NaBrO3 (P213) was studied in DFT-PBE, where its longitudinal speed of sound equals 3.76 km/s, its transverse speed of sound equals 2.18 km/s and its Debye temperature equals 286 K. In the lab, NaBrO3 (P213) shows a longitudinal speed of sound of 3.954 km/s (cubic, single crystal, 298 K, Hill average of single-crystal constants, adiabatic, ultrasonic pulse), a transverse speed of sound of 2.235 km/s (cubic, single crystal, 298 K, Hill average of single-crystal constants, adiabatic, ultrasonic pulse) and a Debye temperature of 247 K.